Computed values

| crystal | theory | remark | result | measured |
|---|---|---|---|---|
| C2/c SrGeO3(11-1) on Pnma SrH2(100) | r2SCAN+rVV10 with HSE06 band edges | - | barrier height for holes going from SrGeO3 to SrH2 -3.10 eV; barrier height for electrons going from SrH2 to SrGeO3 -2.05 eV | - |
| CdSnP2(110) [I-42d]/BeTe(110) [F-43m] heterointerface | r2SCAN+rVV10 with dielectric-dependent hybrid r2SCAN band edges | not checked against measurements | barrier height for holes going from CdSnP2 to BeTe 0.01 eV; barrier height for electrons going from BeTe to CdSnP2 -1.43 eV | - |
| TiS3(001) [P21/m]/Bi4Ge3O12(100) [I-43d] heterointerface | r2SCAN+rVV10 with HSE06 band edges | - | barrier height for holes going from TiS3 to Bi4Ge3O12 2.47 eV | - |
| P3121 BeF2(10-10) on I4/mcm AgAuF4(101) | r2SCAN+rVV10 with HSE06 band edges | - | barrier height for holes going from BeF2 to AgAuF4 -4.97 eV; barrier height for electrons going from AgAuF4 to BeF2 3.80 eV | - |
| ZnO(10-10) [P63mc]/HfO2(001) [Pbca] heterointerface | r2SCAN+rVV10 with HSE06 band edges | - | barrier height for holes going from ZnO to HfO2 1.71 eV; barrier height for electrons going from HfO2 to ZnO -1.78 eV | the interface of HfO2 with ZnO: conduction band offset = 2.29 eV (HfO2's edge is the higher) |
| Ba2ZrO4(001) [I4/mmm]/InGaSb2(001) [P-4m2] [zincblende (100)] heterointerface | r2SCAN+rVV10 with HSE06 band edges | - | barrier height for holes going from Ba2ZrO4 to InGaSb2 -2.28 eV; barrier height for electrons going from InGaSb2 to Ba2ZrO4 2.22 eV | - |
| HfGeTe4(010) [Cmc21]/IrP3(110) [Im-3] heterointerface | r2SCAN+rVV10 with HSE06 band edges | - | barrier height for holes going from HfGeTe4 to IrP3 -0.44 eV; barrier height for electrons going from IrP3 to HfGeTe4 -0.49 eV | - |
| I-4 ZnIn2Se4(100) on P4/nmm CaHI(001) | r2SCAN+rVV10 with HSE06 band edges | - | barrier height for holes going from ZnIn2Se4 to CaHI -0.165 eV; barrier height for electrons going from CaHI to ZnIn2Se4 -2.26 eV | - |
| Li2S(110) [Fm-3m]/AlP(110) [F-43m] heterointerface | r2SCAN+rVV10 with HSE06 band edges | - | barrier height for holes going from Li2S to AlP -1.42 eV; barrier height for electrons going from AlP to Li2S 0.640 eV | - |
| HfS2(0001) [P-3m1]/Ba3As2O8(0001) [R-3m] heterointerface | r2SCAN+rVV10 with HSE06 band edges | - | barrier height for holes going from HfS2 to Ba3As2O8 -0.79 eV; barrier height for electrons going from Ba3As2O8 to HfS2 -5.21 eV | - |
| Ba4As2O(001) [I4/mmm]/Sb2S3(100) [Pnma] heterointerface | r2SCAN+rVV10 with HSE06 band edges | - | barrier height for holes going from Ba4As2O to Sb2S3 1.33 eV; barrier height for electrons going from Sb2S3 to Ba4As2O 0.683 eV | - |
| Pmc21 AlInN2(010) [wurtzite (10-10)] on R-3m Sr3V2O8(0001) | r2SCAN+rVV10 with HSE06 band edges | - | barrier height for holes going from AlInN2 to Sr3V2O8 2.38 eV; barrier height for electrons going from Sr3V2O8 to AlInN2 -0.34 eV | - |
| GaAs(110) [F-43m]/Pb2O3(100) [P21/c] heterointerface | r2SCAN+rVV10 with HSE06 band edges | - | barrier height for holes going from GaAs to Pb2O3 0.780 eV; barrier height for electrons going from Pb2O3 to GaAs 0.0984 eV | - |
| GeS(001) [Pnma]/CdS(110) [F-43m] heterointerface | r2SCAN+rVV10 with HSE06 band edges | - | barrier height for holes going from GeS to CdS 1.48 eV; barrier height for electrons going from CdS to GeS 1.05 eV | - |
| DyNiSb(110) [F-43m]/CuInS2(110) [I-42d] heterointerface | r2SCAN+rVV10 with HSE06 band edges | 4f levels left out | barrier height for holes going from DyNiSb to CuInS2 0.733 eV; barrier height for electrons going from CuInS2 to DyNiSb -0.0238 eV | - |
| LiO(0001) [P63/mmc]/CuGaSe2(101) [I-42d] heterointerface | r2SCAN+rVV10 with HSE06 band edges | - | barrier height for holes going from LiO to CuGaSe2 -0.552 eV; barrier height for electrons going from CuGaSe2 to LiO 2.45 eV | - |
| Bi2O2Se(112) [I4/mmm]/Ag2MoO4(111) [Fd-3m] heterointerface | r2SCAN+rVV10 with HSE06 band edges | - | barrier height for holes going from Bi2O2Se to Ag2MoO4 1.04 eV | - |
| RbYS2(0001) [R-3m]/SrF2(111) [Fm-3m] heterointerface | r2SCAN+rVV10 with HSE06 band edges | - | barrier height for holes going from RbYS2 to SrF2 6.71 eV; barrier height for electrons going from SrF2 to RbYS2 0.865 eV | - |
| TmOI(001) [P4/nmm]/Ta2O5(110) [C2/c] heterointerface | r2SCAN+rVV10 with HSE06 band edges | 4f levels left out | barrier height for holes going from TmOI to Ta2O5 0.278 eV; barrier height for electrons going from Ta2O5 to TmOI -0.395 eV | - |
| Imma NiFe2O4(100) [spinel (110)] on F-43m LiAlSi(110) | r2SCAN+rVV10 with HSE06 band edges | - | barrier height for holes going from NiFe2O4 to LiAlSi -1.41 eV; barrier height for electrons going from LiAlSi to NiFe2O4 0.64 eV | - |
| I-42d SiO2(110) on R-3m NaLuS2(10-14), fit 2 | r2SCAN+rVV10 with HSE06 band edges | - | barrier height for holes going from SiO2 to NaLuS2 -3.00 eV; barrier height for electrons going from NaLuS2 to SiO2 1.58 eV | - |
| MoS2(0001) [R3m]/Ta2O5(100) [C2/c] heterointerface | r2SCAN+rVV10 with HSE06 band edges | - | barrier height for holes going from MoS2 to Ta2O5 2.87 eV; barrier height for electrons going from Ta2O5 to MoS2 -0.40 eV | - |
| La2Hf2O7(110) [Fd-3m]/CaF2(110) [Fm-3m] heterointerface | r2SCAN+rVV10 with HSE06 band edges | - | barrier height for holes going from La2Hf2O7 to CaF2 2.35 eV; barrier height for electrons going from CaF2 to La2Hf2O7 -1.24 eV | - |
| AlAs(110) [F-43m]/Ca3VN3(001) [Cmcm] heterointerface | r2SCAN+rVV10 with HSE06 band edges | - | barrier height for holes going from AlAs to Ca3VN3 0.16 eV; barrier height for electrons going from Ca3VN3 to AlAs 0.24 eV | - |